r²SCAN+rVV10 gives BN(110) (F-43m) on top of GeSe(001) (Pnma) a W_sep of 0.40 J m⁻², a smallest cross-interface atomic separation of 2.21 Å and an interface dipole of 0.81 eV. r2SCAN gives monoclinic Ca3Au2Zn4 in C2/m a ratio of absorption cross-section to particle volume for a small sphere suspended in water at wavelengths of 400 to 700 nm of 26 μm²/μm³ and a ratio of absorption cross-section to particle volume for a small sphere suspended in water at wavelengths of 700 to 1350 nm of 4.7 μm²/μm³. r2SCAN predicts that orthorhombic LaNi2Ga2 in Fddd has an ε2^inter(0.5 eV) of 98, an ε2^inter(0.75 eV) of 53, an ε2^inter(1 eV) of 28, an ε2^inter(1.25 eV) of 19, an ε2^inter(1.5 eV) of 18 and an ε2^inter(2 eV) of 13. r²SCAN with HSE06 band edges gives the point defect H_O in baddeleyite-type HfO2 (4e site (0.43, 0.17, 0.66)) an emission FWHM at room temperature for hole capture in charge state 0 of 0.61 eV. vdW-DF3-opt2 predicts that orthorhombic RbCuZrS3 in Cmcm has a ΔHf of -1.38 eV/atom. Experimentally, BaBr2 (Pnma) has a bulk modulus of 38.6 GPa. r²SCAN+rVV10 gives PbCl2-type BaBr2 a bulk modulus B0 of 31 GPa. r²SCAN+D3(BJ) predicts that trigonal Hf4SnS5Se5 in P3m1 has a ΔHf of -1.48 eV/atom. r2SCAN predicts that monoclinic Mg3Pd7 in C2/m has a ρλ figure of merit along the worst transport axis of 22.0 ×10⁻¹⁶ Ω m². r²SCAN + SOC predicts that holes in tetragonal HfCuSiAs in P4/nmm (remark: The undoped crystal's own electrons and holes change the coefficient by 10 μV/K or more up to 10²¹ per cm³ at 300 K, up to 10²¹ at 600 K and up to 10²¹ at 900 K, and the second set's often at heavier doping and lower temperature too. Those values, of which some even have their sign reversed, hang on the overlap, and on giving electrons and holes the same relaxation time. r2SCAN can close a real gap) has a thermoelectric power (TEP) at room temperature with doping of 1e+18 per cubic centimetre of -6 μV/K, a thermoelectric power (TEP) at room temperature with doping of 1e+19 per cubic centimetre of -6 μV/K, a thermoelectric power (TEP) at room temperature with doping of 1e+20 per cubic centimetre of -6 μV/K and a thermoelectric power (TEP) at room temperature with doping of 1e+21 per cubic centimetre of -16 μV/K. r²SCAN with HSE06 band edges gives the point defect O_i in monoclinic Ba2Y2O5 in C2/m (remark: further charges may be stable) a zero-phonon line (ZPL) for electron capture at q = -1 of 2.35 eV, a Franck–Condon shift for electron capture at charge -1 of 1.48 eV, a mean phonon energy ħω for electron capture at q = -1 of 62 meV, a lower-bound estimate of the Huang–Rhys parameter S for electron trapping in charge state -1 of 24.0 and a photoluminescence peak energy for radiative recombination of a conduction-band electron with the defect in charge state -1 of 0.87 eV. r2SCAN predicts that the (01-12) surface of Ba6Os2ON6 in R-3 (ending in 2 Ba over O) has a WF of 2.88 eV. HSE06 gives orthorhombic RbAgH2Br4 in I222 a calculated bandgap of 4.29 eV. In experiments on CaPb3 (Pm-3m), a = 4.89 Å (L1_2). r2SCAN predicts that cubic CaPb3 in Pm-3m has a lattice parameter a of 4.921 Å, a D_calc of 9.220 g/cm3 and a mean nearest-neighbour (NN) spacing of 3.480 Å. r2SCAN predicts that hexagonal Sc2PBi(11-20) in P63/mmc (thickness t = 3.8 Å) has a calculated minimum vertical band gap of 0.892 eV. HSE06 predicts that the Se_S–N_S center in 2H-MoS2 in P63/mmc (remark: N_S–Se_S(-1) has its parts in two layers) has an association energy (positive means attraction) for N_S^- + Se_S^0 → (N_S-Se_S)^- of 0.03 eV. HSE06 predicts that tetragonal Tl2HgSiSe4 in I-42m has a high-frequency dielectric constant of 8.26, a refractive index of 2.87, an optical anisotropy Δn of 0.185, a normal-incidence reflectance below the band gap of 0.234 and an electronic polarisability of 36.2 Å³ per formula unit. r²SCAN+rVV10 gives Cs6AuH5 in C2/m a distance between the nearest cesium and hydrogen atoms of 3.00 Å and a distance between the nearest cesium and gold atoms of 3.45 Å. HSE06 + SOC predicts that holes in orthorhombic YOF in Fddd has a thermoelectric power (TEP) at room temperature with doping of 1e+18 per cubic centimetre of 696 μV/K, a thermoelectric power (TEP) at room temperature with doping of 1e+19 per cubic centimetre of 498 μV/K, a thermoelectric power (TEP) at room temperature with doping of 1e+20 per cubic centimetre of 305 μV/K and a thermoelectric power (TEP) at room temperature with doping of 1e+21 per cubic centimetre of 146 μV/K. r2SCAN predicts that orthorhombic Sr2Ag3In2 in Cmcm has an elastic shear modulus of 18.8 GPa, a Young's modulus E of 49.8 GPa, a lateral contraction ratio ν of 0.33, a D_calc of 6.49 g/cm3, a bulk modulus B of 47.9 GPa and a Ranganathan–Ostoja-Starzewski anisotropy index of 0.80. HSE06 predicts that the point defect O_i in cubic SnTe3O8 in Ia-3 (remark: further charges may be stable) has an ε(2+/0) − Ev of 1.15 eV, an Ec − ε(2+/0) of 3.50 eV, an ε(0/2-) − Ev of 2.47 eV and an Ec − ε(0/2-) of 2.18 eV. r²SCAN+SOC predicts that the point defect As_P^0 in tetragonal ordered InP0.5As0.25Sb0.25 in P-4m2 (pure-element reservoirs, 32-atom supercell) has a defect formation energy of -0.09 eV. r2SCAN predicts that monoclinic La13Gd3O24 in C2 has an average partial charge on lanthanum by Bader partitioning of 2.10 e, an average partial charge on gadolinium by Bader partitioning of 2.12 e and an average partial charge on oxygen by Bader partitioning of -1.40 e. r2SCAN gives monoclinic SrLaNiH5 in P21/m a D_calc of 4.95 g/cm3 and a formation energy with respect to competing phases of -1 meV atom⁻¹. r2SCAN predicts that trigonal Tl4V2O7 in P-3m1 has a B/G of 2.56, a speed of sound (longitudinal) of 2.78 km/s, a transverse acoustic velocity of 1.41 km/s, an average sound speed v_avg of 1.58 km/s, a characteristic Debye temperature Θ of 179 K and a minimum lattice contribution to the thermal conductivity of 0.45 W/m·K.